Task: estimate the SevenNet-0 (machine-learned potential) result for AlGa3As3Sb (space group R3m).
Answer: unit cell volume (hexagonal axes) 602.1 Å³ and number of formula units Z 3

Q: What does r²SCAN give for Yb6TeO12 (space group R-3)?
A: The unit cell volume (hexagonal axes) is 737.6 Å³, the number of formula units Z is 3 and the volume per atom is 12.94 Å³.

Q: What does r²SCAN give for Co2NbZr2 (space group Immm)?
A: The cell volume is 168.4 Å³ and the number of formula units Z is 2.

Q: What does GGA-PBE give for Cu2MgN2 (space group P-3m1)?
A: The unit cell volume is 53.29 Å³, the number of formula units Z is 1 and the volume per atom is 10.66 Å³.

Q: What does GGA-PBEsol give for Sc4SiSeS2 (space group P2/m)?
A: The unit cell volume (8 atoms) is 147.1 Å³ and the volume per atom is 18.39 Å³.

Task: estimate the PBE+D3(BJ) result for AlPd3Zr2Cl2 (space group I-4m2).
Answer: cell volume (16 atoms) 318.7 Å³

Q: What does r²SCAN give for pyrite-type plumbic oxide?
A: The cell volume is 154.6 Å³, the number of atoms in the cell is 12 and the volume per atom is 12.88 Å³.

Task: estimate the r2SCAN+rVV10 result for 9R-BaMnO3 (space group R-3m).
Answer: cell volume (hexagonal axes, Z = 9) 572.0 Å³

Task: estimate the SevenNet-0 (machine-learned potential) result for ZrHfCN (space group P2_1/m).
Answer: conventional cell volume (Z = 2) 99.66 Å³ and volume per atom 12.46 Å³

Task: estimate the HSE result for RbNaHgF6 (space group P312).
Answer: volume of the conventional unit cell (Z = 1) 178.9 Å³

Task: estimate the r2SCAN+rVV10 result for C6H9ClN2 (space group P-1).
Answer: cell volume V (Z = 2) 337.0 Å³

Q: What does PBEsol+D3 give for wurtzite AlP (space group P63mc)?
A: The volume of the conventional unit cell (Z = 2) is 81.71 Å³.

Q: What does PET-OMat-S (machine-learned potential) give for ordered CuHg2AlTe1.5Se2.5 (space group Pm)?
A: The cell volume V (16 atoms) is 453.2 Å³.

Q: What does GGA-PBE give for Al2Fe20MgB6 (space group Fm-3m)?
A: The volume of the unit cell is 1210 Å³ and the number of atoms in the cell is 116.

Q: What does HSE give for Pd5Cu3 (space group P63/mcm)?
A: The cell volume is 229.1 Å³ and the number of atoms in the cell is 16.

Task: estimate the r²SCAN result for In2HfCl2Br4 (space group C2/m).
Answer: unit cell volume (18 atoms) 565.4 Å³ and volume per atom 31.41 Å³

Task: estimate the AM05 result for ordered HfSi0.75Ge0.25 (space group Pm).
Answer: unit-cell volume (8 atoms) 135.1 Å³

Q: What does r²SCAN give for BeY2O4 (space group P2_1/c)?
A: The unit-cell volume is 310.0 Å³ and the number of atoms in the cell is 28.

Task: estimate the GGA-PBE result for Si4GeSn3 (space group Cm).
Answer: cell volume 419.5 Å³ and number of formula units Z 2

Task: estimate the r2SCAN+rVV10 result for ZrS2 (zirconium disulphide) (space group Cmc2_1).
Answer: volume of the conventional unit cell (Z = 4) 277.6 Å³

Q: What does GGA-PBEsol give for KNaAg2C2O6 (space group Cm)?
A: The unit-cell volume is 328.3 Å³ and the number of formula units Z is 2.

Q: What does GGA-PBEsol give for AgZn2Y3 (space group P-3m1)?
A: The conventional cell volume is 133.1 Å³, the number of atoms in the cell is 6 and the volume per atom is 22.18 Å³.

Task: estimate the r²SCAN result for ZnMg2O3 (space group P-3m1).
Answer: unit-cell volume 56.46 Å³ and number of formula units Z 1

Q: What does HSE give for YSiNO2 (space group Imma)?
A: The unit cell volume (20 atoms) is 188.9 Å³ and the volume per atom is 9.447 Å³.

Task: estimate the r2SCAN+rVV10 result for IrCoCu2S4 (space group Pm).
Answer: unit cell volume (Z = 1) 136.0 Å³

Q: What does r²SCAN give for TiPaLiS4 (space group Imma)?
A: The conventional cell volume is 610.1 Å³ and the number of formula units Z is 4.

Task: estimate the r²SCAN result for Gd2OSe2 (space group Pnma).
Answer: conventional cell volume (20 atoms) 454.2 Å³

Q: What does Stillinger-Weber (force field) give for Zn3S2Te (space group Imm2)?
A: The volume of the conventional unit cell (Z = 2) is 273.8 Å³.

Q: What does r²SCAN give for PbSi17O36 (space group I-4)?
A: The unit-cell volume is 1638 Å³, the number of formula units Z is 2 and the volume per atom is 15.17 Å³.

Task: estimate the r²SCAN result for AgIrO4 (space group P-1).
Answer: volume of the conventional unit cell (12 atoms) 150.6 Å³

Q: What does r²SCAN give for Ni2HfSi2 (space group I4/mmm)?
A: The cell volume (Z = 2) is 133.5 Å³.

Task: estimate the r²SCAN result for Be2Co5P (space group I4/mmm).
Answer: cell volume V 154.4 Å³ and number of formula units Z 2